formula, symmetry, functional, result
Al2BP3, "P3m1, trigonal", DFT (r2SCAN), cell volume 210.7 Å³; number of formula units Z 2; volume per atom 17.55 Å³
CrYLiO4, "P2_1/c, monoclinic", PBE+U, cell volume (28 atoms) 363.4 Å³
monoclinic GeAs, "C2/m, monoclinic", rev-vdW-DF2, cell volume 561.8 Å³; number of atoms in the cell 24; volume per atom 23.41 Å³
TlCuC2N2, "P4/mmm, tetragonal", DFT (r2SCAN), cell volume (6 atoms) 120.1 Å³
ZrUBa2O6, "C2/m, monoclinic", r2SCAN+U, cell volume 321.6 Å³; number of formula units Z 2
AuAgGe2Se2S4, "Cm, monoclinic", r2SCAN+D3(BJ), cell volume 470.9 Å³; number of formula units Z 2
AuMoZr2, "Fm-3m, cubic", MS2, cell volume 301.0 Å³; number of atoms in the cell 16
AcScTeO6, P312, DFT (r2SCAN), cell volume 132.8 Å³; number of atoms in the cell 9
Ag2Au2Al, C2/m, HISS, cell volume 169.6 Å³; number of atoms in the cell 10
BeLi6O4, "P-43m, cubic", DFT (r2SCAN), cell volume (Z = 1) 91.63 Å³
SnNb2Te4, P21/c, r2SCAN+rVV10, cell volume 391.7 Å³; number of atoms in the cell 14
Na4CO4, "I-42m, tetragonal", hybrid DFT (HSE06), cell volume 208.8 Å³; number of atoms in the cell 18
zincblende InSb, -, DFT-PBEsol, cell volume (8 atoms) 277.2 Å³
Ga5Rh4Ru, "P4/mmm, tetragonal", DFT-PBEsol, cell volume 134.0 Å³; number of formula units Z 1
NiCu2Y6Mg3, "Cmmm, orthorhombic", DFT-PBEsol, cell volume 558.7 Å³; number of atoms in the cell 24
LaTeCl, "Pnma, orthorhombic", r2SCAN+rVV10, cell volume 339.0 Å³; number of formula units Z 4; volume per atom 28.25 Å³
RuTiCa2O6, "I4/m, tetragonal", DFT (r2SCAN), cell volume 226.6 Å³; number of atoms in the cell 20
CdPrAsO, "P4/nmm, tetragonal", DFT (r2SCAN), cell volume 164.2 Å³; number of atoms in the cell 8
HfGeO4, "P-42_1m, tetragonal", DFT (r2SCAN), cell volume 130.9 Å³; number of formula units Z 2
Zn5MgSe6, "P-62m, hexagonal", vdW-DF-cx, cell volume 277.5 Å³; number of atoms in the cell 12
CaIrO3-type MgGeO3, -, TPSS, cell volume 187.9 Å³; number of formula units Z 4; volume per atom 9.397 Å³
Sc6Hf4C8Bi, "P2/m, monoclinic", DFT (r2SCAN), cell volume 558.2 Å³; number of formula units Z 2
Ag3Co, "Pmm2, orthorhombic", DFT-PBEsol, cell volume (4 atoms) 60.89 Å³; volume per atom 15.22 Å³
Nb5N6, P63/mcm, DFT (r2SCAN), cell volume 244.6 Å³; number of atoms in the cell 22
MnBa2H7, "Cm, monoclinic", MS-B86bl, cell volume (Z = 2) 270.4 Å³
AlRbSiO4, "Pna2_1, orthorhombic", DFT (r2SCAN), cell volume (28 atoms) 429.2 Å³; volume per atom 15.33 Å³
Al2YScN4, "Pm, monoclinic", PW91, cell volume 108.4 Å³; number of atoms in the cell 8
Sr2Ba2SeTe3, "Cmmm, orthorhombic", PBEsol+D3(BJ), cell volume (16 atoms) 575.2 Å³; volume per atom 35.95 Å³
RhGeRuTe3, "P2_1, monoclinic", r2SCAN+rVV10, cell volume 252.6 Å³; number of formula units Z 2
Rh4Ni3Fe2, "C2/m, monoclinic", DFT (r2SCAN), cell volume 227.2 Å³; number of formula units Z 2
PtSiO4, "P-3, trigonal", DFT (r2SCAN), cell volume 1000 Å³; number of atoms in the cell 72; volume per atom 13.89 Å³
PdCoAs, "P4/nmm, tetragonal", DFT (r2SCAN), cell volume (6 atoms) 82.29 Å³